First-principles data

Task: estimate the r2SCAN meta-GGA result for Al3Sr3Ge2SbO14 (P321).
Answer: r2SCAN phonon thermal conductivity κph in the direction of best heat conduction at room temperature 3.06 W/m-K

Q: What does r2SCAN meta-GGA give for double perovskite MgLa2GeO6?
A: The r2SCAN phonon thermal conductivity κph in the direction of best heat conduction at room temperature is 3.90 W/m-K.